First-principles data

[r²SCAN] α-ZnCl2: elastic shear modulus = 7 GPa, modulus of elasticity = 17 GPa
[r²SCAN] ordered Hf0.25Zr0.75Sb0.5P0.5 (P3m1): elastic shear modulus = 73.3 GPa, modulus of elasticity = 183 GPa, transverse contraction ratio = 0.25, mass density = 7.45 g/cc, K = 122 GPa, universal anisotropy factor AU = 0.73
[r2SCAN+U] M-type hexaferrite SrFe12O19: elastic shear modulus = 75 GPa, modulus of elasticity = 198 GPa [experimental value: Young's modulus = 180 GPa (ceramic, 296 K)]
[r²SCAN] NdOs4B4 (P42/n): elastic shear modulus = 114 GPa, modulus of elasticity = 300 GPa, transverse contraction ratio = 0.32, mass density = 13.7 g/cc, K = 271 GPa, universal anisotropy factor AU = 0.40
[r2SCAN+rVV10] AgHg8Cd7Se8S8 (P1): elastic shear modulus = 11 GPa, modulus of elasticity = 32 GPa
[r²SCAN] MnB (Cmcm): elastic shear modulus = 197 GPa, modulus of elasticity = 469 GPa
[r²SCAN] Ni3CuBe2Zn (I4mm): elastic shear modulus = 90 GPa, modulus of elasticity = 232 GPa
[r2SCAN+rVV10] InAs (Pbam): elastic shear modulus = 26 GPa, modulus of elasticity = 68 GPa [experimental value: InAs (F-43m): shear modulus = 30.5 GPa (isotropic average), Young's modulus = 74 GPa]
[r²SCAN] CuAu6Al2 (Fmmm): elastic shear modulus = 22 GPa, modulus of elasticity = 62 GPa
[r²SCAN] CaZn2 (Imma): elastic shear modulus = 27 GPa, modulus of elasticity = 69 GPa
[r²SCAN] RhIrSb2S2 (P21): elastic shear modulus = 89 GPa, modulus of elasticity = 220 GPa
[r²SCAN] Al2TiO5 (Cmc21): elastic shear modulus = 102 GPa, modulus of elasticity = 264 GPa, transverse contraction ratio = 0.29, mass density = 3.70 g/cc, K = 209 GPa, universal anisotropy factor AU = 0.31 [experimental value: Al2TiO5 (Cmcm): Young's modulus = 13 GPa, Poisson's ratio = 0.2, density = 3.702 g/cm³]
[r²SCAN] LaRh3P (I4mm): elastic shear modulus = 48.4 GPa, modulus of elasticity = 132 GPa, transverse contraction ratio = 0.37, mass density = 9.18 g/cc, K = 164 GPa, universal anisotropy factor AU = 0.46
[r2SCAN+rVV10] HgSnS (Cmcm): elastic shear modulus = 10.6 GPa, modulus of elasticity = 28.0 GPa, transverse contraction ratio = 0.33, mass density = 7.42 g/cc, K = 24.5 GPa, universal anisotropy factor AU = 3.4
[r²SCAN] Pt3Al7 (Im-3m): elastic shear modulus = 66.6 GPa, modulus of elasticity = 172 GPa, transverse contraction ratio = 0.29, mass density = 7.71 g/cc, K = 139 GPa, universal anisotropy factor AU = 0.19
[r²SCAN] Sc2W3O12 (P2/c): elastic shear modulus = 53.9 GPa, modulus of elasticity = 142 GPa, transverse contraction ratio = 0.32, mass density = 6.75 g/cc, K = 131 GPa, universal anisotropy factor AU = 0.93 [experimental value: Sc2W3O12 (Pbcn): density = 4.49 g/cm³]
[r²SCAN] Co2Ta11Se8 (Pnnm): elastic shear modulus = 46.8 GPa, modulus of elasticity = 119 GPa, transverse contraction ratio = 0.27, mass density = 11.2 g/cc, K = 84.8 GPa, universal anisotropy factor AU = 0.29
[r²SCAN] Gd2Au (Pnma): elastic shear modulus = 20.7 GPa, modulus of elasticity = 55.6 GPa, transverse contraction ratio = 0.35, mass density = 10.5 g/cc, K = 59.7 GPa, universal anisotropy factor AU = 0.68
[r²SCAN] Mg6Ni5Rh (Cmmm): elastic shear modulus = 52.3 GPa, modulus of elasticity = 134 GPa, transverse contraction ratio = 0.28, mass density = 5.42 g/cc, K = 102 GPa
[r²SCAN] Sc2ZrPt9 (P4/mmm): elastic shear modulus = 100 GPa, modulus of elasticity = 262 GPa, transverse contraction ratio = 0.31, mass density = 16.8 g/cc, K = 226 GPa, universal anisotropy factor AU = 0.31
[r²SCAN] SrLa7Cu3ZnO16 (P1): elastic shear modulus = 66.5 GPa, modulus of elasticity = 171 GPa, transverse contraction ratio = 0.29, mass density = 6.89 g/cc, K = 130 GPa, universal anisotropy factor AU = 0.30
[r²SCAN] Hf2PdAu3 (P4mm): elastic shear modulus = 65.9 GPa, modulus of elasticity = 176 GPa, transverse contraction ratio = 0.33, mass density = 16.3 g/cc, K = 175 GPa, universal anisotropy factor AU = 1.8
[r²SCAN] clinoenstatite (MgSiO3): elastic shear modulus = 79 GPa, modulus of elasticity = 192 GPa [experimental value: MgSiO3 (orthorhombic perovskite, Pnma): shear modulus = 184 GPa; MgSiO3 (phase not stated): Young's modulus = 90 GPa (ceramic)]
[r²SCAN] Fe5PdSb4 (Cm): elastic shear modulus = 25 GPa, modulus of elasticity = 67 GPa
[r2SCAN+U+rVV10] Mn7As10O18Br8 (P-1): elastic shear modulus = 10 GPa, modulus of elasticity = 27 GPa
[r²SCAN] Y5Pb3 (P63/mcm): elastic shear modulus = 44.0 GPa, modulus of elasticity = 107 GPa, transverse contraction ratio = 0.21, mass density = 7.52 g/cc, K = 61.5 GPa, universal anisotropy factor AU = 0.07
[r²SCAN] Rb3InBi2 (Ibam): elastic shear modulus = 6 GPa, modulus of elasticity = 15 GPa
[r²SCAN] Y4Pt2Zn (R-3m): elastic shear modulus = 30.5 GPa, modulus of elasticity = 81.6 GPa, transverse contraction ratio = 0.34, mass density = 8.04 g/cc, K = 84.3 GPa, universal anisotropy factor AU = 0.58
[r2SCAN+rVV10] CsSnBi (P63mc): elastic shear modulus = 12.2 GPa, modulus of elasticity = 31.1 GPa, transverse contraction ratio = 0.27, mass density = 5.96 g/cc, K = 22.5 GPa, universal anisotropy factor AU = 0.22
[r²SCAN] Mg14AgIn (P4/mmm): elastic shear modulus = 15.1 GPa, modulus of elasticity = 40.5 GPa, transverse contraction ratio = 0.34, mass density = 2.67 g/cc, K = 42.8 GPa, universal anisotropy factor AU = 7.8
[r²SCAN] LiTiNbO5 (Cmc21): elastic shear modulus = 60 GPa, modulus of elasticity = 157 GPa
[r²SCAN] Ca5AgZn4 (P4/mmm): elastic shear modulus = 22.0 GPa, modulus of elasticity = 55.2 GPa, transverse contraction ratio = 0.25, mass density = 3.86 g/cc, K = 37.3 GPa, universal anisotropy factor AU = 0.62